Computed values

1. ScVO3 [Pnma, #62]: optB88-vdW (remark: other calculations of this phase find no net moment) magnetic moment per formula unit 2.0 μB
2. Cs3Co2O5 [Ama2, #40]: r²SCAN+rVV10 magnetic moment per formula unit 1.0 μB
3. ScGaGe [Cmcm]: r²SCAN magnetic moment per formula unit 0.00 μB
4. Mg3Y4Fe2 [P2/m, #10]: r²SCAN+SOC magnetic moment per formula unit 3.08 μB
5. Sc7Ir2Te2 [Imm2, #44]: r²SCAN magnetic moment per formula unit 0.00 μB
6. NbNi3B4 [P63/m, #176]: PBE magnetic moment per formula unit 0.00 μB
7. FeMoSi2 [P21, #4]: r²SCAN (remark: other calculations of this phase find no net moment) magnetic moment per formula unit 1.79 μB
8. YSe2 [P4/nmm]: vdW-DF-cx magnetic moment per formula unit 0.00 μB
9. ZrTi2C3 [P-3m1, #164]: r²SCAN magnetic moment per formula unit 0.00 μB
10. Sc8Ru5Si3 [Pm-3m, #221]: r²SCAN magnetic moment per formula unit 0.00 μB
11. AuBe5-type UPt5: WC magnetic moment per formula unit 0.57 μB
12. Sr2BiIrO6 [R-3, #148]: r²SCAN magnetic moment per formula unit 0.00 μB
13. half-Heusler MgNiSb: r²SCAN magnetic moment per formula unit 0.00 μB
14. Ca7Mg(O2)8 [P1, #1]: PBEsol magnetic moment per formula unit 0.00 μB
15. TiMnCo4 [F-43m, #216]: AM05 magnetic moment per formula unit 7.47 μB
16. Pb2FeO2(PO4) [Cmcm, #63]: r²SCAN+U magnetic moment per formula unit 0.00 μB